Simulation summary

At the r2SCAN+rVV10 with HSE06 band edges level, Fm-3m CaO(100) on F-43m AgI(110), fit 2 shows a valence offset (film less substrate) of -0.442 eV and a conduction offset (film less substrate) of 2.59 eV.
At the r2SCAN+rVV10 level, CaTiO3(100)/La2Zr2O7(110) shows a work of separation of 1.01 J/m², a shortest distance across of 2.03 Å and an interface dipole of 0.575 eV.